Q: What does GFN1-xTB (tight binding) give for Si2C3 in C2/m, No. 12?
A: The conventional cell volume is 208.8 Å³ and the number of atoms in the cell is 20.

Task: estimate the r2SCAN+rVV10 result for YBiUO6 in P3m1, No. 156.
Answer: cell volume V (Z = 1) 119.7 Å³

Q: What does r2SCAN give for Li4PdPtH4 in P4/mmm, No. 123?
A: The conventional cell volume (Z = 1) is 98.10 Å³.

Task: estimate the PBEsol result for tetragonal TaNi3.
Answer: unit cell volume (Z = 2) 95.23 Å³

Task: estimate the PBE result for PaOs in Pm-3m, No. 221.
Answer: unit-cell volume (2 atoms) 40.84 Å³

Task: estimate the MACE-MPA-0 (machine-learned potential) result for brookite TiO2 in Pbca.
Answer: volume of the conventional unit cell 265.8 Å³ and number of formula units Z 8

Q: What does r2SCAN give for Sr2Ni3RhSn4 in P-4m2, No. 115?
A: The unit cell volume (10 atoms) is 210.5 Å³.

Q: What does r2SCAN give for Zr6RhTe2 in P-62m, No. 189?
A: The unit cell volume (Z = 1) is 195.5 Å³.

Task: estimate the SevenNet-l3i5 (machine-learned potential) result for chalcopyrite AgAlSe2.
Answer: unit cell volume 406.1 Å³ and number of atoms in the cell 16

Q: What does HSEsol give for V6MoW3 in Amm2?
A: The volume of the conventional unit cell (20 atoms) is 274.1 Å³.

Q: What does MS-B86bl give for CsK4CuO2S in P4/mmm, No. 123?
A: The cell volume (9 atoms) is 273.6 Å³.

Task: estimate the r2SCAN result for Mg4Zn4TeSSe6 in Cm, No. 8.
Answer: unit cell volume 790.1 Å³, number of atoms in the cell 32 and volume per atom 24.69 Å³

Q: What does r2SCAN+D3(BJ)-ATM give for HfZrTaNbSn2 in C2, No. 5?
A: The cell volume is 249.9 Å³ and the number of formula units Z is 2.

Task: estimate the HSE06 result for NiHgC6N6 in Fm-3m, No. 225.
Answer: conventional cell volume (Z = 4) 1258 Å³ and volume per atom 22.47 Å³

Q: What does r2SCAN+U give for Ni2TiO4 in I4/mmm?
A: The unit cell volume is 139.7 Å³, the number of formula units Z is 2 and the volume per atom is 9.980 Å³.

Task: estimate the PBE result for Ti2TaNi2Al11 in P4mm, No. 99.
Answer: unit-cell volume 241.3 Å³, number of atoms in the cell 16 and volume per atom 15.08 Å³